First-principles data

r²SCAN predicts that W2AgTmO8 (P2/c, monoclinic) has a formation energy of -2.47 eV/atom.
r²SCAN gives CdTl2P2O7 (C2/c, monoclinic) an electrons per atom (filled shells, P 3p) of 1.1, a band centre from the valence band top (filled shells, P 3p) of -5.36 eV, an electrons per atom (filled shells, O 2p) of 5.0 and a band centre from the valence band top (filled shells, O 2p) of -2.89 eV.
r²SCAN predicts that 33R-silicon carbide has a powder d of 6.03 pm/V, a largest d with pump and harmonic polarised alike of 10.2 pm/V and a Miller ratio of 0.034 pm/V.
HSE06 gives CdPt3 (Pm-3m, cubic) a density of states within about 0.2 eV of the Fermi level of 0.776 states/eV per atom.
r²SCAN gives AlZn2PtLa (Imm2, orthorhombic) an interband ε2 (0.5 eV) of 72, an interband ε2 (0.75 eV) of 64, an interband ε2 (1 eV) of 45, an interband ε2 (1.25 eV) of 28, an interband ε2 (1.5 eV) of 20 and an interband ε2 (2 eV) of 11.
rVV10 gives niobium diselenide (P63/mmc, hexagonal) a density of states within about 0.4 eV of the Fermi level of 0.645 states/eV per atom.
Experimentally, InSe (rhombohedral, R3m) has a smallest direct gap of 1.35 eV. r²SCAN+rVV10 predicts that indium monoselenide (C2/m, monoclinic) has a calculated smallest direct gap of 1.064 eV.
r²SCAN+U predicts that dibarium ferrite (Imma, orthorhombic) (300 K) has a lattice thermal conductivity (a) of 2.8 W/(m K), a lattice thermal conductivity (b) of 1.5 W/(m K) and a lattice thermal conductivity (c) of 1.8 W/(m K).
r²SCAN+rVV10 gives C16H38I2N4O2 (P-1, triclinic) a gap slope with pressure of 58.7 meV/GPa, a calculated gap slope with log volume of -0.78 eV, a calculated least direct gap slope with log volume of -0.67 eV and a hydrostatic bulk modulus of 13.2 GPa.
r²SCAN+rVV10 predicts that C12H13BrO2 (C2) has an elastic constant (C46) of 1.4 GPa.
r²SCAN predicts that Ag4Mg3 (R-3, rhombohedral) has a field gradient Vzz (Mg) of -0.11 ×10²¹ V/m², a field gradient's asymmetry (Mg) of 0.77, a quadrupole coupling size (Mg) of 0.527 MHz and a highest NQR line (Mg) of 0.145 MHz.
r²SCAN predicts that Au4YLa (C2/m, monoclinic) has a unscreened plasma energy of free electrons of 4.73 eV, a least unscreened plasma energy over polarisations of 4.43 eV, a lowest plasmon of 11.36 eV, a plasmonic quality −ε1/ε2 at 633 nm of 0.07, a sunlight absorbed by an opaque piece of 46 % and a daylight through a 10 nm film of 35 %.
r²SCAN+rVV10 gives a WN(10-10) [P-6m2]/NbP(001) [I41md] junction, coincidence cell 2 a shortest distance across of 2.06 Å.
MS2 gives HfZr2GeO8 (Cmmm) (remark: doubtful: it includes the strain energy of another functional's geometry) a formation energy of -3.11 eV/atom.
r²SCAN predicts that ordered Si0.5Ge0.125Sn0.375 (Cmm2, orthorhombic) ((001) in-plane biaxial strain of +1.5%) has a lowest optical phonon at the zone centre (negative if imaginary) of 64.03 cm⁻¹.
r²SCAN predicts that Mn2SrAsP (I4mm, tetragonal) has a bulk over shear modulus of 2.10, a longitudinal sound speed of 4.24 km/s, a transverse sound speed of 2.29 km/s, a mean sound speed of 2.56 km/s, a Debye temperature of 277 K and a minimum lattice thermal conductivity of 0.65 W/(m K).
BLYP gives ZrSrBaS2Te2 (Cmcm, orthorhombic) (remark: doubtful: it includes the strain energy of another functional's geometry) an energy of mixing from Ba2ZrS2Te2 and Sr2ZrS2Te2 in the I4/mmm structure of 4.840 meV/atom.
HSE06+D3(BJ) gives Au2GeSe3 (Cmc21) (+1.5% biaxial strain in the (100) plane) a calculated band gap of 1.58 eV.
r²SCAN predicts that Pt7CaBa2B2 (R-3m, rhombohedral) has a states at the Fermi level of 0.17 per eV per atom.
r²SCAN+rVV10 gives Pt2Ba3Sb3 (Cmcm, orthorhombic) a reflectance (450 nm) of 40 %, a reflectance (550 nm) of 36 %, a reflectance (633 nm) of 30 % and a reflectance (650 nm) of 30 %.
HSE06 predicts that PuCl2F2 (Cmmm) has a calculated least direct gap of 3.09 eV.
r²SCAN+U predicts that VNbO4 (P2/c, monoclinic) (600 K) has a lattice thermal conductivity of 5.3 W/(m K), an isotopically pure lattice thermal conductivity of 5.3 W/(m K), a lattice thermal conductivity in 100 nm grains of 4.3 W/(m K), a lattice thermal diffusivity of 1.5 mm²/s, an isochoric heat capacity of 3.49 MJ/(m³ K) and a heat capacity weighted anharmonic linewidth percent of frequency of 3.9.
LDA gives Br substituting for Te (site 2 of 2) in Sc4GeTe3 (Cmmm) (1 in 12) a density of states within about 0.4 eV of the Fermi level of 0.542 states/eV per atom.
r²SCAN predicts that Sn4Pt2Ca3 (C2/m, monoclinic) has a nearest neighbours (Pt–Sn) of 2.60 Å, a nearest neighbours (Ca–Pt) of 3.12 Å and a nearest neighbours (Ca–Sn) of 3.26 Å.
BEEF-vdW predicts that Ni2RuAl4 (R3m) has a volume of 13.9 Å³/atom.
r²SCAN predicts that O-site F in hafnon (hafnium silicate) (remark: the host may rearrange around F_O(-1)) has a transition level above valence band (+1/-1) of 4.65 eV.
MACE-MPA-0 (machine-learned potential) gives Ga3Mn5 (I4/mcm, tetragonal) (remark: without LO-TO splitting) a highest zone-center phonon frequency of 249 cm-1.
r²SCAN predicts that Ti8C3P2N3 (P-3m1) has a width of hyperbolic range of 0.00 eV and a mean interband ε2 from 800 to 2500 nm of 46.
r²SCAN+rVV10 predicts that NiAs-type TiAs (P63/mmc) (no spin) has a formation energy of -1.07 eV/atom.
r²SCAN predicts that RuSrBa2O6 (Fm-3m, cubic) has a unscreened plasma energy of free electrons of 1.26 eV, a lowest plasmon of 0.67 eV, a width of clear window above plasmon of 0.85 eV, a sunlight absorbed by an opaque piece of 80 %, a daylight through a 10 nm film of 68 % and a mean interband ε2 from 800 to 2500 nm of 0.43.
HSE06 predicts that WZn2CuO6 (P21/c, monoclinic) has a calculated least direct gap of 3.37 eV and a calculated band gap with spin-orbit coupling of 3.35 eV.
HSE06 + spin-orbit coupling predicts that free holes in Ta6Mg3O11 (P-3m1, trigonal) has a Seebeck coefficient at 900 K (doping 1e+18 per cm³) of 546 μV/K, a Seebeck coefficient at 900 K (doping 1e+19 per cm³) of 513 μV/K, a Seebeck coefficient at 900 K (doping 1e+20 per cm³) of 319 μV/K and a Seebeck coefficient at 900 K (doping 1e+21 per cm³) of 141 μV/K.